## Zr3Cu2Zn in Cmmm
r2SCAN meta-GGA results
magnetisation μ_0M: 0.18 T
degree of spin polarisation at the Fermi energy: -33 %